Calculated properties

Calculations on GaIn3Se2Te2 (Cm) with rev-vdW-DF2 yield a volume of the conventional unit cell of 504.7 Å³ and a number of atoms in the cell of 16.

With r2SCAN+rVV10, we obtain for rhombohedral lead scandium niobate (R3m) a volume of the conventional unit cell (hexagonal axes) of 408.0 Å³, a number of atoms in the cell of 30 and a volume per atom of 13.60 Å³.

Calculations on In4PAs2Sb (R3m) with LDA yield a unit-cell volume (hexagonal axes) of 678.6 Å³, a number of atoms in the cell of 24 and a volume per atom of 28.27 Å³.

Calculations on Al4As4BiIn (R3m) with r²SCAN yield a unit-cell volume (hexagonal axes, 30 atoms) of 769.7 Å³.

With r²SCAN, we obtain for Ag2F9K2 (C2/m) a conventional cell volume of 450.3 Å³ and a number of atoms in the cell of 26.

Calculations on γ-Si3N4 (Fd-3m) with PET-OMAD-S+D3(BJ) (machine-learned potential) yield a unit cell volume (Z = 8) of 457.6 Å³.

With r²SCAN, we obtain for B4NZr3 (R-3m) a unit-cell volume (hexagonal axes, Z = 3) of 257.8 Å³.

With HSE06, we obtain for Al5C3N (P63mc) a unit cell volume of 202.5 Å³ and a number of formula units Z of 2.

Calculations on AuCuGaInSe2Te2 (P1) with optPBE-vdW yield a cell volume V of 229.8 Å³ and a number of atoms in the cell of 8.

With r²SCAN, we obtain for melilite-type Ba2CuGe2O7 a volume of the unit cell of 392.6 Å³ and a number of atoms in the cell of 24.

With r²SCAN, we obtain for OY3 (P6_322) a unit cell volume of 187.0 Å³ and a number of atoms in the cell of 8.

With SevenNet-l3i5 (machine-learned potential), we obtain for CoPt (P-3m1) (remark: doubtful: it relaxed to a cell whose proportions differ from the given one's by over 8%) a cell volume (Z = 2) of 55.91 Å³.

With r²SCAN, we obtain for Ti2NbBi (P4/mmm) a unit-cell volume of 75.76 Å³ and a number of atoms in the cell of 4.

With r²SCAN, we obtain for O7Sr3Zr2 (I4/mmm) a conventional cell volume of 358.8 Å³ and a number of atoms in the cell of 24.

With r²SCAN, we obtain for B3N4Ti (Pm) a unit cell volume (8 atoms) of 62.08 Å³.

Calculations on yttrium niobate (Imm2) with PBEsol yield a unit cell volume of 261.3 Å³ and a number of atoms in the cell of 12.

Calculations on As2EuLaPd2 (P-3m1) with r²SCAN yield a volume of the conventional unit cell of 134.0 Å³ and a number of atoms in the cell of 6.

With SevenNet-0 (machine-learned potential), we obtain for F2OSb2Sr2Ti2 (I4/mmm) a conventional cell volume of 360.0 Å³ and a number of atoms in the cell of 18.

With r²SCAN, we obtain for C2GaTa3 (P6_3/mmc) a volume of the conventional unit cell (Z = 2) of 157.3 Å³.

Calculations on LiNi4O8 (Cm) with r²SCAN yield a volume of the unit cell (26 atoms) of 236.1 Å³.

With PBEsol, we obtain for MgN2Pb (R-3m) a unit-cell volume (hexagonal axes) of 148.3 Å³ and a number of formula units Z of 3.

With AM05, we obtain for tetragonal lanthanum oxychloride a unit cell volume (6 atoms) of 114.8 Å³.

Calculations on Ag2B2SeTe3 (C2) with r²SCAN yield a volume of the conventional unit cell of 365.1 Å³, a number of atoms in the cell of 16 and a volume per atom of 22.82 Å³.

Calculations on Ba2GdInTe5 (Cmc2_1) with PBEsol yield a unit cell volume of 1264 Å³ and a number of atoms in the cell of 36.

Calculations on Na2O7Se2 (P-1) with r2SCAN0 yield a unit cell volume of 302.9 Å³ and a number of formula units Z of 2.

With PET-OMat-S (machine-learned potential), we obtain for CoLaNiP2 (I-4m2) a unit cell volume (Z = 2) of 160.9 Å³.

Calculations on Cs2LuS8Si2Y (P1) with r²SCAN yield a unit-cell volume of 377.2 Å³ and a number of atoms in the cell of 14.

Calculations on C4H12CaO10 (P-1) with r2SCAN+rVV10 yield a unit cell volume of 461.2 Å³ and a number of formula units Z of 2.

Calculations on S4Ti5 (I4/m) with r²SCAN yield a cell volume (Z = 2) of 296.1 Å³.

Calculations on AgSn4Se8 (R-3m) with r2SCAN+rVV10 yield a volume of the unit cell (hexagonal axes) of 1012 Å³ and a number of formula units Z of 3.

Calculations on 1T-niobium ditelluride with HSE06+D3(BJ) yield a unit cell volume of 71.74 Å³, a number of atoms in the cell of 3 and a volume per atom of 23.91 Å³.

With r²SCAN, we obtain for C2In2MnMo3 (P3m1) a cell volume V of 115.0 Å³, a number of formula units Z of 1 and a volume per atom of 14.37 Å³.